{"formula": "Rb₅Ce₂Br₁₂", "sg": "C2/m", "xc": "r2SCAN+U", "average volume of rubidium atoms by Bader partitioning [Å^3]": 29.8, "average volume of cerium atoms by Bader partitioning [Å^3]": 19.7, "average volume of bromine atoms by Bader partitioning [Å^3]": 40.1}
{"formula": "BaTiO₃", "sg": "C222₁", "case": "p-type conduction", "xc": "r2SCAN with spin–orbit coupling", "Seebeck coefficient at 600 K and a carrier concentration of 1e+18 cm⁻³ [uV/K]": 734, "Seebeck coefficient at 600 K and a carrier concentration of 1e+19 cm⁻³ [uV/K]": 536, "Seebeck coefficient at 600 K and a carrier concentration of 1e+20 cm⁻³ [uV/K]": 342, "Seebeck coefficient at 600 K and a carrier concentration of 1e+21 cm⁻³ [uV/K]": 177}
{"formula": "InGaAl₂S₄", "sg": "I422", "xc": "r2SCAN", "volume per atom [Å³ per atom]": 22.2}
{"formula": "YZr₄Ir₅", "sg": "P4/mmm", "xc": "r2SCAN", "remark": "elastically unstable", "elastic stiffness constant C11 [GPa]": 141, "elastic stiffness constant C12 [GPa]": 207, "elastic stiffness constant C13 [GPa]": 149, "elastic stiffness constant C33 [GPa]": 267, "elastic stiffness constant C44 [GPa]": 45.0, "elastic stiffness constant C66 [GPa]": 59.2}